epidote (Ca$_2$FeAl$_2$Si$_3$O$_{12}$(OH)) / r²SCAN+U / largest atomic moment 3.94 μB / magnetisation 0.00 T / lead of parallel spins over the best other order -9 meV per magnetic atom
MnRh$_5$Cu$_2$ in I4/mmm, no. 139 / r2SCAN / energy of formation -0.06 eV/atom
K$_2$TlAs in P2$_1$/m, no. 11 / r²SCAN+rVV10 / mean Bader charge (K) 0.74 e / mean Bader charge (Tl) -0.19 e / mean Bader charge (As) -1.29 e
SbTeSe in C2/m, no. 12 / r²SCAN with spin–orbit coupling (remark: The undoped crystal's own electrons and holes change the coefficient by 10 μV/K or more up to 10¹⁹ per cm³ at 300 K, up to 10²⁰ at 600 K and up to 10²⁰ at 900 K, and the second set's often at heavier doping and lower temperature too. Those values, of which some even have their sign reversed, hang on the overlap, and on giving electrons and holes the same relaxation time. r2SCAN can close a real gap. HSE06 gives these bands a gap of 0.21 eV) / undoped Seebeck coefficient (third, 300 K) 114 μV/K / undoped Seebeck coefficient (third, 600 K) 182 μV/K / undoped Seebeck coefficient (third, 900 K) 147 μV/K